Calculated properties

orthorhombic NaAg4Br6 (Amm2, no. 38) by r2SCAN+rVV10 -> 400–700 nm absorption cross section per volume of a sphere in water in the small-particle limit 0.88 μm²/μm³, 700–1350 nm absorption cross section per volume of a sphere in water in the small-particle limit 19 μm²/μm³
cubic Fe2NbGe (Fm-3m, no. 225) by DFT (r2SCAN) -> 400–700 nm absorption cross section per volume of a sphere in water in the small-particle limit 8.2 μm²/μm³, 700–1350 nm absorption cross section per volume of a sphere in water in the small-particle limit 3.8 μm²/μm³
1T-VSeS (P3m1, no. 156) by r2SCAN+rVV10 -> 400–700 nm absorption cross section per volume of a sphere in water in the small-particle limit 16 μm²/μm³, 700–1350 nm absorption cross section per volume of a sphere in water in the small-particle limit 4.4 μm²/μm³
monoclinic PdCuGa5 (C2/c, no. 15) by DFT (r2SCAN) -> 400–700 nm absorption cross section per volume of a sphere in water in the small-particle limit 8.7 μm²/μm³, 700–1350 nm absorption cross section per volume of a sphere in water in the small-particle limit 2.5 μm²/μm³
orthorhombic Sr2Rh4Sn3 (Cmce, no. 64) by DFT (r2SCAN) -> 400–700 nm absorption cross section per volume of a sphere in water in the small-particle limit 21 μm²/μm³, 700–1350 nm absorption cross section per volume of a sphere in water in the small-particle limit 5.5 μm²/μm³
orthorhombic Ag4Zn8Al (Pmm2, no. 25) by DFT (r2SCAN) -> 400–700 nm absorption cross section per volume of a sphere in water in the small-particle limit 12 μm²/μm³, 700–1350 nm absorption cross section per volume of a sphere in water in the small-particle limit 2.5 μm²/μm³
NaCl-type ThP by DFT (r2SCAN) -> 400–700 nm absorption cross section per volume of a sphere in water in the small-particle limit 12 μm²/μm³, 700–1350 nm absorption cross section per volume of a sphere in water in the small-particle limit 21 μm²/μm³
tetragonal Ca2Au3ZnGe4 (P-4m2, no. 115) by DFT (r2SCAN) -> 400–700 nm absorption cross section per volume of a sphere in water in the small-particle limit 17 μm²/μm³, 700–1350 nm absorption cross section per volume of a sphere in water in the small-particle limit 7.6 μm²/μm³
hexagonal LaIr3Sn2 (P6/mmm, no. 191) by DFT (r2SCAN) -> 400–700 nm absorption cross section per volume of a sphere in water in the small-particle limit 19 μm²/μm³, 700–1350 nm absorption cross section per volume of a sphere in water in the small-particle limit 3.3 μm²/μm³
monoclinic NiRhCu2 (C2/m, no. 12) by DFT (r2SCAN) -> 400–700 nm absorption cross section per volume of a sphere in water in the small-particle limit 16 μm²/μm³, 700–1350 nm absorption cross section per volume of a sphere in water in the small-particle limit 3.5 μm²/μm³
tetragonal MgAg2Al (P4/mmm, no. 123) by DFT (r2SCAN) -> 400–700 nm absorption cross section per volume of a sphere in water in the small-particle limit 9.4 μm²/μm³, 700–1350 nm absorption cross section per volume of a sphere in water in the small-particle limit 5.0 μm²/μm³
monoclinic Ti4N3 (C2/m, no. 12) by DFT (r2SCAN) -> 400–700 nm absorption cross section per volume of a sphere in water in the small-particle limit 18 μm²/μm³, 700–1350 nm absorption cross section per volume of a sphere in water in the small-particle limit 5.1 μm²/μm³
BaMgRhIn3 (Pmma) by DFT (r2SCAN) -> 400–700 nm absorption cross section per volume of a sphere in water in the small-particle limit 19 μm²/μm³, 700–1350 nm absorption cross section per volume of a sphere in water in the small-particle limit 5.9 μm²/μm³
orthorhombic AgAu (Pmma, no. 51) by DFT (r2SCAN) -> 400–700 nm absorption cross section per volume of a sphere in water in the small-particle limit 35 μm²/μm³, 700–1350 nm absorption cross section per volume of a sphere in water in the small-particle limit 1.1 μm²/μm³
monoclinic ScCu3Zn9 (C2/m, no. 12) by DFT (r2SCAN) -> 400–700 nm absorption cross section per volume of a sphere in water in the small-particle limit 15 μm²/μm³, 700–1350 nm absorption cross section per volume of a sphere in water in the small-particle limit 3.7 μm²/μm³
monoclinic Sc4Ru2In5 (P2/m, no. 10) by DFT (r2SCAN) -> 400–700 nm absorption cross section per volume of a sphere in water in the small-particle limit 17 μm²/μm³, 700–1350 nm absorption cross section per volume of a sphere in water in the small-particle limit 5.0 μm²/μm³
orthorhombic Y3Rh7P2 (Cmmm, no. 65) by DFT (r2SCAN) -> 400–700 nm absorption cross section per volume of a sphere in water in the small-particle limit 15 μm²/μm³, 700–1350 nm absorption cross section per volume of a sphere in water in the small-particle limit 4.1 μm²/μm³
rhombohedral La8AsP3S4 (R-3m, no. 166) by r2SCAN+rVV10 -> 400–700 nm absorption cross section per volume of a sphere in water in the small-particle limit 9.0 μm²/μm³, 700–1350 nm absorption cross section per volume of a sphere in water in the small-particle limit 26 μm²/μm³
orthorhombic PtZn2 (Immm, no. 71) by DFT (r2SCAN) -> 400–700 nm absorption cross section per volume of a sphere in water in the small-particle limit 22 μm²/μm³, 700–1350 nm absorption cross section per volume of a sphere in water in the small-particle limit 5.4 μm²/μm³
rhombohedral Mg4Ni3Pd (R-3m, no. 166) by DFT (r2SCAN) -> 400–700 nm absorption cross section per volume of a sphere in water in the small-particle limit 22 μm²/μm³, 700–1350 nm absorption cross section per volume of a sphere in water in the small-particle limit 5.1 μm²/μm³
SrRhSn5 (P4/mmm) by DFT (r2SCAN) -> 400–700 nm absorption cross section per volume of a sphere in water in the small-particle limit 13 μm²/μm³, 700–1350 nm absorption cross section per volume of a sphere in water in the small-particle limit 3.6 μm²/μm³
cubic V6FeGa (Pm-3, no. 200) by DFT (r2SCAN) -> 400–700 nm absorption cross section per volume of a sphere in water in the small-particle limit 11 μm²/μm³, 700–1350 nm absorption cross section per volume of a sphere in water in the small-particle limit 2.9 μm²/μm³
Ta4VRu3 (Pmmm) by DFT (r2SCAN) -> 400–700 nm absorption cross section per volume of a sphere in water in the small-particle limit 9.3 μm²/μm³, 700–1350 nm absorption cross section per volume of a sphere in water in the small-particle limit 3.5 μm²/μm³
TiMo4Al (C2/m) by DFT (r2SCAN) -> 400–700 nm absorption cross section per volume of a sphere in water in the small-particle limit 8.7 μm²/μm³, 700–1350 nm absorption cross section per volume of a sphere in water in the small-particle limit 4.1 μm²/μm³
hexagonal Hf4AuGeN2 (P-6m2, no. 187) by DFT (r2SCAN) -> 400–700 nm absorption cross section per volume of a sphere in water in the small-particle limit 17 μm²/μm³, 700–1350 nm absorption cross section per volume of a sphere in water in the small-particle limit 4.1 μm²/μm³
orthorhombic TiCu5 (Cmmm, no. 65) by DFT (r2SCAN) -> 400–700 nm absorption cross section per volume of a sphere in water in the small-particle limit 8.5 μm²/μm³, 700–1350 nm absorption cross section per volume of a sphere in water in the small-particle limit 5.9 μm²/μm³
tetragonal Ba2AgAu4Zn3 (P-4m2, no. 115) by DFT (r2SCAN) -> 400–700 nm absorption cross section per volume of a sphere in water in the small-particle limit 24 μm²/μm³, 700–1350 nm absorption cross section per volume of a sphere in water in the small-particle limit 5.5 μm²/μm³
orthorhombic SrAg2Ga (Pnma, no. 62) by DFT (r2SCAN) -> 400–700 nm absorption cross section per volume of a sphere in water in the small-particle limit 18 μm²/μm³, 700–1350 nm absorption cross section per volume of a sphere in water in the small-particle limit 4.8 μm²/μm³
orthorhombic Ta6RhPt5 (Immm, no. 71) by DFT (r2SCAN) -> 400–700 nm absorption cross section per volume of a sphere in water in the small-particle limit 13 μm²/μm³, 700–1350 nm absorption cross section per volume of a sphere in water in the small-particle limit 5.1 μm²/μm³
tetragonal MnRu2Ir5 (I4/mmm, no. 139) by DFT (r2SCAN) -> 400–700 nm absorption cross section per volume of a sphere in water in the small-particle limit 7.1 μm²/μm³, 700–1350 nm absorption cross section per volume of a sphere in water in the small-particle limit 2.1 μm²/μm³
orthorhombic La5PtSb2 (Pbam, no. 55) by r2SCAN+rVV10 -> 400–700 nm absorption cross section per volume of a sphere in water in the small-particle limit 20 μm²/μm³, 700–1350 nm absorption cross section per volume of a sphere in water in the small-particle limit 8.5 μm²/μm³
Sr2Ag12Al5 (R-3m) by DFT (r2SCAN) -> 400–700 nm absorption cross section per volume of a sphere in water in the small-particle limit 21 μm²/μm³, 700–1350 nm absorption cross section per volume of a sphere in water in the small-particle limit 2.8 μm²/μm³